Crystal	Symmetry	Case	Theory	Result
Pd<sub>2</sub>AgZn	Fm-3m	at 16 GPa	HSE06 hybrid DFT	frequency of the lowest Γ-point optical mode (negative values denote imaginary frequencies) 176.1 cm-1
BiSb2Te3	P-3m1	-	HSE06 hybrid DFT	V/N 34.0 A^3/atom
CaNiIr<sub>2</sub>Al<sub>4</sub>	R-3m	-	r2SCAN meta-GGA	interband ε<sub>2</sub> at 3 eV 7.0; interband ε<sub>2</sub> at 5 eV 5.3
Ba<sub>6</sub>AsP<sub>2</sub>N	P2<sub>1</sub>/c	-	r²SCAN+rVV10	theoretical E<sub>gap</sub> 0.83 eV